formula  space group  system  functional  remark  result
Al7BN8  Cm  Be at an interstitial site (Be_i)  r2SCAN, against HSE06's band edges  -  donor ionisation energy (E_C − E_D) 0.85 eV; acceptor ionization energy 4.92 eV; deepest defect energy level (above the VBM or below the CBM, whichever is closer) 1.87 eV
GaHg2AgS4  I-42m  H at an interstitial site (H_i)  a hydrogen-like model (on r2SCAN's band mass)  a hydrogen-like estimate  donor ionisation energy (E_C − E_D) 0.01 eV; deepest defect energy level (above the VBM or below the CBM, whichever is closer) 0.01 eV
lanthanum dimolybdate (La2Mo2O9)  P1  Fe at an interstitial site (Fe_i)  r2SCAN, against HSE06's band edges  -  donor ionisation energy (E_C − E_D) 0.66 eV; deepest defect energy level (above the VBM or below the CBM, whichever is closer) 1.95 eV
Ba2CaO3  P-3m1  interstitial Mg  a hydrogen-like model (on r2SCAN's band mass)  a hydrogen-like estimate  donor ionisation energy (E_C − E_D) 0.01 eV; deepest defect energy level (above the VBM or below the CBM, whichever is closer) 0.02 eV